Calculated properties

[PBEsol, with the gap widened to HSE06's] TlYS2 (R-3m), carriers: holes: electronic permittivity with the gap widened to HSE06's = 6.6, static permittivity with the gap widened to HSE06's = 27.8
[PBEsol, with the gap widened to HSE06's] 1T-PtS2 (P-3m1), carriers: holes: electronic permittivity with the gap widened to HSE06's = 13.8, static permittivity with the gap widened to HSE06's = 14.9